orthorhombic SrCa(CO3)2 (space group #26); DFT-HSE06; computed direct band gap 6.85 eV; computed E_g (with SOC) 6.79 eV
trigonal RbGeVI6 (space group #149); r2SCAN+U+rVV10 shifted to the HSE06 gap; long-wavelength refractive index 2.29; optical dielectric constant 5.24; optical constant n at 589 nm 2.34; optical anisotropy Δn in the long-wavelength limit 0.297; birefringence (λ = 589 nm) 0.120; absorption threshold for vertical transitions at α = 1 μm⁻¹ 1.37 eV
Cu3TaS4 (110) (P-43m) grown on LaFeO3 (100) (Pnma); r2SCAN+rVV10; shortest nearest-neighbour distance across the interface 1.94 Å
triclinic BaTmCo4O7 (space group #1); r2SCAN+U+rVV10 (remark: 4f moments left out; the magnetic order is undecided); largest atom-resolved magnetic moment 2.76 μ_B; magnetic polarization J 0.00 T; energy change from FM to the most stable non-FM ordering -65 meV per magnetic atom
epsilon-MoO3; DFT-r2SCAN; threshold energy for strong absorption (10 per micrometer) 3.403 eV; reflectance at 589 nm 20.44 %; optical constant n at 589 nm 2.650; optical constant k at λ = 589 nm 0.000; optical constant n at 193 nm 1.558; optical constant k at λ = 193 nm 1.276; vs measured: MoO3 (Pnma): refractive index 2.3
Ba2Y2O5 (space group P4/mmm); r2SCAN with spin–orbit coupling; valence-band spin-splitting energy 0.00 meV; valence-band spin-splitting coefficient α 0.00 eV Å; conduction band spin-splitting energy 0.00 meV; conduction band spin splitting parameter α_c 0.00 eV Å
monoclinic Sr2(OH)2IBr (space group #8); DFT-r2SCAN; Br quadrupolar coupling constant C_Q (absolute value) 15.4 MHz; highest-frequency Br NQR line 7.82 MHz
M-type hexaferrite LaFe12O19; r2SCAN+U; hole effective density of states (Nv) at 300 K 6.2e+20 per cm³; valence-band separation E_v1 − E_v2 within the VBM spin channel 0.00 eV; energy spacing ΔE between the α- and β-spin valence-band tops 1.18 eV
triclinic Ca5Zn3Ge4O16(010) slab (space group #2); DFT-r2SCAN; surface energy γ 1.09 J m⁻²
rhombohedral La3SbN (space group #166); DFT-r2SCAN (remark: the magnetic order is undecided); largest atom-resolved magnetic moment 0.04 μ_B; magnetic polarization J 0.03 T; abs((N_↑ − N_↓)/(N_↑ + N_↓)) at E_F 6 %
monoclinic Zr2IrZn (space group #11); DFT-r2SCAN; E_f -0.69 eV atom⁻¹
triclinic AlBiV2O8 (space group #2); LAK (remark: doubtful); hole eff. mass (directional harmonic avg.) 1.543 m0